With r2SCAN+rVV10, we obtain for Pm-3m RuAl(110) on Pnma AlO2H(100) a minimum interfacial distance of 2.31 angstrom and an interface dipole (ID) of 1.81 eV.
With r2SCAN+rVV10, we obtain for TiNiSn (100)/Sr2In2O5 (100) a minimum interfacial distance of 1.78 angstrom.
With r2SCAN+rVV10, we obtain for IrO2 (100)/cubic ZnS (110) a minimum interfacial distance of 1.94 angstrom and an interface dipole (ID) of 0.758 eV.
With r2SCAN+rVV10, we obtain for ZrB12 (110)/Lu2Ti2O7 (110) a minimum interfacial distance of 1.38 angstrom and an interface dipole (ID) of 1.10 eV.
With r2SCAN+rVV10, we obtain for Cmcm SrSn(010) on Fm-3m K2O(111) a minimum interfacial distance of 2.37 angstrom and an interface dipole (ID) of 2.24 eV.
Calculations on NbC (100)/AlNbO4 (110) with r2SCAN+rVV10 yield a minimum interfacial distance of 2.22 angstrom and an interface dipole (ID) of -0.887 eV.
Calculations on rhombohedral BaTiO3 (11-20)/Si3Ge (112) [diamond structure (110)] with r2SCAN+rVV10 yield a minimum interfacial distance of 1.69 angstrom.
With r2SCAN+rVV10, we obtain for Au (111)/hexagonal MoTe2 (0001) a minimum interfacial distance of 2.81 angstrom and an interface dipole (ID) of 0.843 eV.
Calculations on Immm Na2PtO2(001) on Im-3 IrSb3(110) with r2SCAN+rVV10 yield a minimum interfacial distance of 1.99 angstrom.
Calculations on Im-3m Mo(111) on R-3m Bi2Te3(0001) with r2SCAN+rVV10 yield a minimum interfacial distance of 2.80 angstrom.
With r2SCAN+rVV10, we obtain for SiO2 (101) (P41212)/Ta2O5 (100) a minimum interfacial distance of 1.64 angstrom.
Calculations on InGaP2 (001) [zincblende (100)]/AlAs (100), lattice match 2 with r2SCAN+rVV10 yield a minimum distance across the interface of 2.39 angstrom.
Calculations on hexagonal C (0001)/BeAl2O4 (010) with r2SCAN+rVV10 yield a minimum interfacial distance of 2.87 angstrom and an interface dipole (ID) of -0.573 eV.
With r2SCAN+rVV10, we obtain for I41/amd Sn(100) on Pnma ThS2(100) a minimum interfacial distance of 2.71 angstrom and an interface dipole (ID) of -1.01 eV.
Calculations on LaSe (100)/orthorhombic BaTiO3 (100) with r2SCAN+rVV10 yield a minimum interfacial distance of 2.45 angstrom and an interface dipole (ID) of -1.90 eV.
With r2SCAN+rVV10, we obtain for I41/amd TaBO4(110) on Fd-3m Si(100) a minimum interfacial distance of 1.74 angstrom and an interface dipole (ID) of 0.238 eV.